Calculated properties

- Y8BTe3Se3 in R-3m: r²SCAN+rVV10 minimum yttrium–boron bond distance d_min 2.59 Å, minimum yttrium–selenium bond distance d_min 2.82 Å, minimum yttrium–tellurium bond distance d_min 3.07 Å
- Ti4N3 in R-3m: r²SCAN minimum titanium–nitrogen bond distance d_min 2.08 Å
- RbK2In3I6 in C2/m, monoclinic: r²SCAN+rVV10 minimum indium–iodine bond distance d_min 3.41 Å, minimum potassium–iodine bond distance d_min 3.48 Å, minimum rubidium–iodine bond distance d_min 3.58 Å
- LaAuZnGe2 in I-4m2: r²SCAN smallest germanium–germanium separation d_min 2.47 Å, minimum gold–germanium bond distance d_min 2.60 Å, minimum zinc–germanium bond distance d_min 2.60 Å, minimum lanthanum–germanium bond distance d_min 3.35 Å